First-principles data

Formula	Space group	Theory	Remark	Result
LiAgSe	Pmn21	r2SCAN	-	max. Γ phonon freq. (computed cell) 384.6 cm⁻¹
IrGaAl	Pnma	r2SCAN	-	absorptive part of the interband relative permittivity at 3 eV 14; absorptive part of the interband relative permittivity at 5 eV 14
Cd3MgS3Te	R3m	TASK	-	directional harmonic mean hole mass ⟨1/m_h*⟩⁻¹ 0.513 m_e
MoPt2Se6	C2/m	r2SCAN+rVV10	-	⟨d⟩ from the Mo site to its 6 NNs 2.594 angstrom
amorphous Sb32As11Te57	-	r2SCAN with HSE06's shift	a learned potential made the glass	real part of the refractive index at 1550 nm 5.126
TiPt3 on ZnTe(001)	-	r2SCAN	-	γ_int 1.05 J/m²
Pb(OH)Br	Pnma	r2SCAN	-	mean Bader basin volume V_Bader of Pb 23.7 Å³; mean Bader basin volume V_Bader of O 14.9 Å³; mean Bader basin volume V_Bader of H 2.6 Å³; mean Bader basin volume V_Bader of Br 35.8 Å³
Hf3NbFe4	P4/mmm	r2SCAN	-	minimum niobium–iron bond distance d_min 2.65 angstrom; minimum hafnium–iron bond distance d_min 2.70 angstrom